Computed values

Zn2SSe in P3m1, +0.8% equibiaxial strain in (0001) by DFT (PBEsol) -> lowest zone-centre optic mode frequency (negative when imaginary) 59.24 cm-1
MnO in F-43m, transition: Néel by r²SCAN linear response, Monte Carlo -> Néel temperature from linear-response theory 165 K [experimental value: MnO (Fm-3m): Néel temperature 120 K (powder, approximate, polarized neutron diffraction)]
IrNbO2Cl4 in C2/m by r²SCAN+rVV10 (remark: without LO-TO splitting) -> highest phonon wavenumber at q = 0 (without LO–TO splitting) 937 cm-1
GaAgCl4 in Cmcm by DFT (r2SCAN) -> calculated density 3.36 g/cm3, cohesive energy E_c 2.95 eV/atom
Pt5LaAs in R-3m by DFT (r2SCAN) -> formation energy -0.7 eV/atom
Al5RhMo2 in P4/mmm by DFT (PBEsol) -> calculated density 6.059 g/cm3, nearest-neighbor distance averaged over all atoms 2.691 Å, a 3.805 Å, unit-cell parameter c 8.132 Å, avg. NN distance at the Mo site (12 neighbors) 2.754 Å
AlCuAg in F-43m by PET-OMAD-S (machine-learned potential) -> mean atomic volume 17 Å³/atom
Au3AcBa2Si3 in P3m1 by r²SCAN+rVV10 -> transport spin polarization (negative if minority spins dominate) 0.0 %, rms electron velocity at the Fermi level 5.77 10⁵ m/s, smallest principal plasma frequency 0.51 eV, resistivity × mean free path (ρλ) 23.4 10⁻¹⁶ Ω m², product of bulk resistivity and mean free path along the most favourable axis 15.8 10⁻¹⁶ Ω m², ρ × λ (worst-case axis) 650.5 10⁻¹⁶ Ω m²